SiC (Imm2), at 4 GPa by r2SCAN => longest distance from Si to its first shell of neighbours 1.941 Å, change in volume -1.974 %